Compound & Symmetry & Functional & Cell volume [Å³] & Number of formula units Z \\
\hline
TiVO4 & Cmmm & PBE & 124.6 & 2 \\